First-principles data

Ag6AlSb (Pmm2, No. 25) was studied in PET-OMAD-S (machine-learned potential), where its unit cell volume equals 139.6 Å³ and its number of atoms in the cell equals 8.
Na4Ca2CS2 (P4/mmm, No. 123) was studied in PET-OMat-S (machine-learned potential), where its unit cell volume equals 207.7 Å³ and its number of atoms in the cell equals 9.
Ba2LaMoO6 (Fm-3m, No. 225) was studied in PBE, where its unit cell volume (40 atoms) equals 652.4 Å³.
InGaAl2O6 (Cm, No. 8) was studied in PBEsol, where its unit cell volume equals 219.0 Å³ and its number of formula units Z equals 2.